Calculated properties

We ran r2SCAN with HSE06 band edges on a Mg dopant on an Al site in orthorhombic Al1 In1 N2 in Pmc2_1, orthorhombic (in equilibrium with the host's decomposition products) (remark: further charges may be stable) and found that its formation energy (E_F = E_g/2) is 0.96 eV.